Simulation summary

Formula; Symmetry; Method; Doping-limit window width [eV]
Cu2ZnSnSe2S2; Fmm2; derived from HSE06, and from the study of doping limits (r²SCAN, against HSE06's band edges); 0.47